Computed values

With DFT (r2SCAN), we obtain for orthorhombic N4 Ni1 Th5 (Cmcm, No. 63) a formation enthalpy of -1.44 eV atom⁻¹. Calculations on rhombohedral I1 Mg3 O6 (R-3, No. 148) with DFT (r2SCAN) yield a formation enthalpy of -1.90 eV atom⁻¹. Calculations on monoclinic Hg1 K2 Se4 Zn2 (C2/m, No. 12) with r2SCAN+rVV10 yield a formation enthalpy of -0.91 eV atom⁻¹. Calculations on triclinic C10H9N3O2S2 (P-1, No. 2) with r2SCAN+rVV10 yield a formation enthalpy of -0.10 eV atom⁻¹. With DFT (r2SCAN), we obtain for monoclinic Dy2 Na3 S6 Sm1 (C2/m, No. 12) a formation enthalpy of -2.13 eV atom⁻¹. As measured, O2 Si1 (α-quartz) has a formation enthalpy of -910.7 kJ/mol (298 K, assessed for consistency with phase equilibria). With DFT (r2SCAN), we obtain for tetragonal O2 Si1 (I-42d, No. 122) a formation enthalpy of -3.02 eV atom⁻¹. With SOGGA, we obtain for orthorhombic C3 Nb2 Ta1 (Immm, No. 71) a formation enthalpy of -0.66 eV atom⁻¹. Calculations on monoclinic In2 O7 P2 (P21/c, No. 14) with DFT (r2SCAN) yield a formation enthalpy of -2.13 eV atom⁻¹. With hybrid DFT (HSE06), we obtain for tetragonal Al2 Cd1 La1 Zn1 (I-4m2, No. 119) a formation enthalpy of -0.43 eV atom⁻¹. With hybrid DFT (HSE06), we obtain for trigonal Al10 Ta1 W1 (P312, No. 149) a formation enthalpy of -0.21 eV atom⁻¹. Calculations on tetragonal Ag2 Cu1 Pt5 (I4/mmm, No. 139) with DFT (r2SCAN) yield a formation enthalpy of -0.02 eV atom⁻¹. With DFT (r2SCAN), we obtain for BaAgAu2In (I-4m2) a formation enthalpy of -0.55 eV atom⁻¹. With DFT (r2SCAN), we obtain for trigonal Ca1 Cu2 P2 (P-3m1, No. 164) a formation enthalpy of -0.58 eV atom⁻¹. With r2SCAN+U, we obtain for monoclinic Fe1 Na1 O3 Yb1 (C2/m, No. 12) a formation enthalpy of -2.39 eV atom⁻¹. With DFT (PBEsol), we obtain for tetragonal Sb1 V1 Zr1 (I4/mmm, No. 139) a formation enthalpy of -0.50 eV atom⁻¹. Calculations on triclinic Cr1 Cu1 F6 (P-1, No. 2) with r2SCAN+U yield a formation enthalpy of -2.36 eV atom⁻¹.